Calculated properties

## Cr₂VO₆ (chromium vanadium oxide) (P4₂/mnm, #136)
r2SCAN+U results
largest site-resolved magnetic moment: 2.09 μ_B
μ0M: 0.67 T
absolute spin polarisation at the Fermi level: 100 %
FM stabilisation energy against the most favourable competing order: 40.7 meV per magnetic atom

## CsCoTe₂ (cesium cobalt telluride) (P-1, #2)
r2SCAN+rVV10 results
largest site-resolved magnetic moment: 2.03 μ_B
μ0M: 0.00 T
FM stabilisation energy against the most favourable competing order: -136 meV per magnetic atom

## MnW2O4 (I41/amd)
r2SCAN+U results
largest site-resolved magnetic moment: 4.10 μ_B
μ0M: 0.00 T
FM stabilisation energy against the most favourable competing order: -219 meV per magnetic atom

## Th-Mn-Al compound ThMn₃Al₂ (Cmmm, #65)
r2SCAN results
largest site-resolved magnetic moment: 3.51 μ_B
μ0M: 0.37 T
absolute spin polarisation at the Fermi level: 6 %
FM stabilisation energy against the most favourable competing order: -105 meV per magnetic atom